1. Ni9Zn2Ga7 (space group Cmmm, No. 65), slab: large: DFT (r2SCAN) H adsorption energy (r2SCAN) -0.46 eV, r²SCAN adsorption energy difference ΔE_H − ΔE_CH3 -1.30 eV